Calculated properties

crystal, symmetry, case, theory, remark, result
MoSeS, #187, "selenium on the molybdenum site, position 1a, x/a = 0, y/b = 0, z/c = 0", r2SCAN+rVV10 with HSE06 band edges, further charges may be stable, (0/−) level relative to the valence band maximum 0.67 eV; (0/−) level's depth below the conduction band minimum 0.31 eV
C12H16CaK2N12O16, #12, "silicon atom occupying a nitrogen lattice site, on the 8j site with fractional coordinates 0.1, 0.27, 0.59", HSE06 hybrid DFT, further charges may be stable, (3+/+) level relative to the valence band maximum 2.04 eV; (3+/+) level's depth below the conduction band minimum 4.16 eV; (+/0) level relative to the valence band maximum 3.75 eV; (+/0) level's depth below the conduction band minimum 2.46 eV; (0/−) level relative to the valence band maximum 3.92 eV; (0/−) level's depth below the conduction band minimum 2.29 eV
Mg3Se2S, Cc, interstitial Se, r2SCAN+rVV10 with HSE06 band edges, further charges may be stable, (2+/0) level relative to the valence band maximum 0.87 eV; (2+/0) level's depth below the conduction band minimum 2.98 eV
HfAs2O7, #14, aluminum atom occupying a hafnium lattice site, DD-RSH-CAM, further charges may be stable, (0/−) level relative to the valence band maximum 2.81 eV; (0/−) level's depth below the conduction band minimum 6.06 eV